Simulation summary

| Compound | Functional | Remark | Result |
|---|---|---|---|
| amorphous As40Se45Te10S5 | r2SCAN with HSE06's shift | a learned potential made the glass; this method failed a lab check: Tauc gap, between like materials | calculated band gap energy by the Tauc method 1.31 eV |
| non-crystalline Ge22Te55Se23 (at.%) | r2SCAN with HSE06's shift | a learned potential made the glass; this method failed a lab check: Tauc gap, between like materials | calculated band gap energy by the Tauc method 0.853 eV |
| amorphous Y44Zr36Ta20 oxide | r2SCAN with HSE06's shift | a learned potential made the glass | calculated band gap energy by the Tauc method 5.003 eV; refractive index at 633 nm 2.122 |
| non-crystalline Si23Te77 (at.%) | r2SCAN with HSE06's shift | a learned potential made the glass; this method failed a lab check: Tauc gap, between like materials | calculated band gap energy by the Tauc method 0.998 eV |
| amorphous Al68B17Ca15 oxide | r2SCAN with HSE06's shift | a learned potential made the glass | calculated band gap energy by the Tauc method 5.925 eV; refractive index at 633 nm 1.640 |
| non-crystalline As18Se82 (at.%) | r2SCAN with HSE06's shift | a learned potential made the glass; this method failed a lab check: Tauc gap, between like materials | calculated band gap energy by the Tauc method 1.51 eV |
| non-crystalline (Al2O3)0.6(B2O3)0.139(SiO2)0.261 | r2SCAN with HSE06's shift | a learned potential made the glass | calculated band gap energy by the Tauc method 6.185 eV; refractive index at 633 nm 1.609 |
| amorphous Al66Si20Zr14 oxide | r2SCAN with HSE06's shift | a learned potential made the glass | calculated band gap energy by the Tauc method 5.720 eV; refractive index at 633 nm 1.726 |
| non-crystalline Si0.94Y0.06O0.31N1.11 | r2SCAN with HSE06's shift | a learned potential made the glass | calculated band gap energy by the Tauc method 4.486 eV; refractive index at 633 nm 1.962 |
| amorphous Si68P26Y6 oxide | r2SCAN with HSE06's shift | a learned potential made the glass | calculated band gap energy by the Tauc method 7.130 eV; refractive index at 633 nm 1.506 |
| amorphous Ti57Ga37Ta6 oxide | r2SCAN with HSE06's shift | a learned potential made the glass | calculated band gap energy by the Tauc method 4.209 eV; refractive index at 633 nm 2.211 |
| non-crystalline (Ta2O5)0.51(Al2O3)0.49 | r2SCAN with HSE06's shift | a learned potential made the glass | calculated band gap energy by the Tauc method 4.972 eV; refractive index at 633 nm 1.907 |